First-principles data

r²SCAN+U run on TlCdVF6 (Imma) finished: unit-cell volume = 555.8 Å³, number of formula units Z = 4
SevenNet-0 (machine-learned potential) run on zirconium hafnium titanium oxide ZrHfTi2O8 (P-1, No. 2) finished: unit-cell volume = 142.0 Å³, number of formula units Z = 1
r²SCAN+U run on sodium ferrite (NaFeO2) (C2/c, No. 15) finished: unit-cell volume = 449.3 Å³, number of atoms in the cell = 32
PBEsol run on vanadium nickel silicide VNiSi (F-43m, No. 216) finished: unit-cell volume = 159.3 Å³, number of atoms in the cell = 12
r²SCAN run on TiCoCu4 intermetallic (F-43m, No. 216) (remark: doubtful) finished: unit-cell volume (24 atoms) = 300.1 Å³
r²SCAN run on potassium silver actinium fluoride K2AgAcF8 (P-1, No. 2) finished: unit-cell volume = 209.2 Å³, number of formula units Z = 1, volume per atom = 17.43 Å³
r²SCAN+rVV10 run on pyrite-type osmium diselenide finished: unit-cell volume = 211.4 Å³, number of atoms in the cell = 12
r²SCAN+rVV10 run on SnGePt2O8 (Immm) finished: unit-cell volume = 257.5 Å³, number of formula units Z = 2